First-principles data

Q: What does r2SCAN meta-GGA give for Na₄ScNp₃S₈ (space group No. 166)?
A: The modulus of the Np atomic spin moment with SO coupling is 3.48 Bohr magnetons and the total spin moment (SOC included) is 11.62 μB per formula unit.

Task: estimate the r2SCAN meta-GGA result for CrAu₅ (space group No. 12).
Answer: modulus of the Cr atomic spin moment with SO coupling 3.81 Bohr magnetons